We ran r2SCAN + SOC on β-HfNI (remark: The undoped crystal's own electrons and holes change the coefficient by 10 μV/K or more up to 10¹⁸ per cm³ at 900 K, and the second set's often at heavier doping and lower temperature too. Those values hang on the gap, and on giving electrons and holes the same relaxation time. r2SCAN usually makes a gap too narrow. HSE06 gives these bands a gap of 1.32 eV) and found that its 600 K thermoelectric power (TEP) without doping is 146 μV K⁻¹ and its 900 K thermoelectric power (TEP) without doping is 76 μV K⁻¹. When Ba₂ZrTiS₆ [R-3m] is calculated with HSE06 + SOC, the undoped a-axis Seebeck coefficient at 600 K is -139 μV K⁻¹, the undoped a-axis Seebeck coefficient at 900 K is -85 μV K⁻¹, the intrinsic Scc(600 K) is -464 μV K⁻¹ and the intrinsic Scc(900 K) is -322 μV K⁻¹. When TeSe₂ [C2] is calculated with r2SCAN + SOC (remark: The undoped crystal's own electrons and holes change the coefficient by 10 μV/K or more up to 10¹⁹ per cm³ at 900 K, and the second set's often at heavier doping and lower temperature too. Those values hang on the gap, and on giving electrons and holes the same relaxation time. r2SCAN usually makes a gap too narrow. HSE06 gives these bands a gap of 1.05 eV), the 600 K thermoelectric power (TEP) without doping is -79 μV K⁻¹ and the 900 K thermoelectric power (TEP) without doping is 26 μV K⁻¹. We ran r2SCAN + SOC on BaAs2P [C2/m] (remark: The undoped crystal's own electrons and holes change the coefficient by 10 μV/K or more up to 10¹⁸ per cm³ at 600 K and up to 10¹⁹ at 900 K, and the second set's often at heavier doping and lower temperature too. Those values, of which some even have their sign reversed, hang on the gap, and on giving electrons and holes the same relaxation time. r2SCAN usually makes a gap too narrow. HSE06 gives these bands a gap of 0.91 eV) and found that its 300 K thermoelectric power (TEP) without doping is -145 μV K⁻¹, its 600 K thermoelectric power (TEP) without doping is -139 μV K⁻¹ and its 900 K thermoelectric power (TEP) without doping is -165 μV K⁻¹. When Ba₂HfSe₂S₂ [I4/mmm] is calculated with HSE06 + SOC, the 600 K thermoelectric power (TEP) without doping is -597 μV K⁻¹ and the 900 K thermoelectric power (TEP) without doping is -475 μV K⁻¹. We ran r2SCAN + SOC on SrYAgS3 [C2/m] and found that its 600 K thermoelectric power (TEP) without doping is -212 μV K⁻¹ and its 900 K thermoelectric power (TEP) without doping is -186 μV K⁻¹. When chalcopyrite CdSnSb₂ is calculated with r2SCAN + SOC (remark: The undoped crystal's own electrons and holes change the coefficient by 10 μV/K or more up to 10¹⁹ per cm³ at 300 K, up to 10¹⁹ at 600 K and up to 10²⁰ at 900 K, and the second set's often at heavier doping and lower temperature too. Those values, of which some even have their sign reversed, hang on the gap, and on giving electrons and holes the same relaxation time. r2SCAN usually makes a gap too narrow), the undoped a-axis Seebeck coefficient at room temperature is -66 μV K⁻¹, the undoped a-axis Seebeck coefficient at 600 K is -89 μV K⁻¹, the undoped a-axis Seebeck coefficient at 900 K is -117 μV K⁻¹, the intrinsic Scc(300 K) is -72 μV K⁻¹, the intrinsic Scc(600 K) is -83 μV K⁻¹ and the intrinsic Scc(900 K) is -106 μV K⁻¹. We ran HSE06 + SOC on Ba₂Cu₃P₄ [Ibam] and found that its intrinsic Scc(300 K) is -4 μV K⁻¹, its intrinsic Scc(600 K) is -2 μV K⁻¹ and its intrinsic Scc(900 K) is 0 μV K⁻¹. When InAl₂As₃ [Cc] is calculated with r2SCAN + SOC, the 900 K thermoelectric power (TEP) without doping is -357 μV K⁻¹. We ran HSE06 + SOC on LiBaAs [P-6m2] and found that its undoped a-axis Seebeck coefficient at 900 K is -120 μV K⁻¹ and its intrinsic Scc(900 K) is -70 μV K⁻¹. When SrCu₂F₈ [I422] is calculated with r2SCAN + SOC (remark: The holes are so heavy that they may hop rather than move in bands, which the calculation assumes), the 900 K thermoelectric power (TEP) without doping is -120 μV K⁻¹. When Bi₄GeTe₆S [P-3m1] is calculated with HSE06 + SOC, the 600 K thermoelectric power (TEP) without doping is -33 μV K⁻¹.